Calculated properties

Crystal; Space group; Theory; Average DOS within approximately ±0.2 eV of the Fermi level [states/eV per atom]
Sr2O5I; C2; DFT-r2SCAN; 0.439